Simulation summary

Calculations on KAu2AsO4 in I222 with r2SCAN meta-GGA yield a unit cell volume (16 atoms) of 275.3 Å³ and a volume per atom of 17.21 Å³.
With PBE+U, we obtain for HgCr₂Al₂O₇ in C2/c a unit cell volume (48 atoms) of 668.2 Å³ and a volume per atom of 13.92 Å³.
With MACE-MPA-0 (machine-learned potential), we obtain for D03 Mg₃Tb a unit cell volume of 391.4 Å³ and a number of atoms in the cell of 16.
Calculations on Al₂AsSb in R3̄m with GGA-PBEsol yield a cell volume (hexagonal axes) of 246.4 Å³, a number of formula units Z of 3 and a volume per atom of 20.54 Å³.
With HSE06 hybrid DFT, we obtain for ZnCd₃Ta₂Pd₁₈ in I4mm a volume of the unit cell of 746.2 Å³ and a number of atoms in the cell of 48.
Calculations on TiNbRu2 in P4/mmm with GGA-PBE yield a unit-cell volume of 60.94 Å³ and a number of formula units Z of 1.
With r2SCAN meta-GGA, we obtain for YRu₂P₂ in I4/mmm a volume of the conventional unit cell (10 atoms) of 155.5 Å³ and a volume per atom of 15.55 Å³.
Calculations on BaAu2P4 in Fddd with GGA-PBE yield a unit-cell volume (Z = 8) of 1327 Å³.
Calculations on Mg2NiAl3 in P63/mmc with GGA-PBEsol yield a conventional cell volume (Z = 2) of 193.8 Å³.
Calculations on Hf₂Ni₉Te in P4/mmm with r2SCAN meta-GGA yield a conventional cell volume of 152.2 Å³ and a number of formula units Z of 1.
With GGA-PBEsol, we obtain for CsRb₂Au₃Sb₂ in R3̄m a volume of the unit cell (hexagonal axes) of 785.5 Å³ and a number of atoms in the cell of 24.
With GGA-PBEsol, we obtain for NbFeZn₂ in P4/mmm a volume of the conventional unit cell (Z = 1) of 55.44 Å³ and a volume per atom of 13.86 Å³.
Calculations on KRhSe2 in R3m with PET-OMat-S (machine-learned potential) yield a cell volume V (hexagonal axes) of 282.6 Å³ and a number of formula units Z of 3.
With r2SCAN meta-GGA, we obtain for ZrHfNbN3 in P3m1 a cell volume V (Z = 1) of 68.75 Å³.
Calculations on BaSi₂ in P6/mmm with r2SCAN meta-GGA yield a cell volume of 75.13 Å³, a number of formula units Z of 1 and a volume per atom of 25.04 Å³.
With r2SCAN meta-GGA, we obtain for Sc₅C₃As in C2/m a conventional cell volume of 557.6 Å³, a number of formula units Z of 4 and a volume per atom of 15.49 Å³.
With rSCAN, we obtain for ScRe₂SiC in Cmcm a unit-cell volume (Z = 4) of 297.9 Å³.
Calculations on MgSc₅Pt₄ in P4/mmm with PET-MAD-S 1.6 (machine-learned potential) yield a unit cell volume of 186.4 Å³, a number of atoms in the cell of 10 and a volume per atom of 18.64 Å³.
Calculations on Ca4AsSbO in I4mm with PET-OMat-S+D3(BJ) (machine-learned potential) yield a volume of the conventional unit cell of 331.6 Å³ and a number of formula units Z of 2.
Calculations on Sm₂Rh₂In in P4/mbm with r2SCAN meta-GGA yield a unit cell volume of 219.1 Å³ and a number of atoms in the cell of 10.
With SevenNet-l3i5+D3(BJ) (machine-learned potential), we obtain for SbScSe₂Te in R3m a unit-cell volume (hexagonal axes) of 395.7 Å³ and a number of formula units Z of 3.
With HSE06 hybrid DFT, we obtain for LaOs2 in P63/mmc a volume of the unit cell of 227.4 Å³, a number of formula units Z of 4 and a volume per atom of 18.95 Å³.
Calculations on Ni₂C in Pbcn with r2SCAN meta-GGA yield a unit cell volume (12 atoms) of 110.9 Å³ and a volume per atom of 9.240 Å³.
With r2SCAN meta-GGA, we obtain for La₃Cu₄Si₄ in Immm a unit cell volume of 426.8 Å³, a number of formula units Z of 2 and a volume per atom of 19.40 Å³.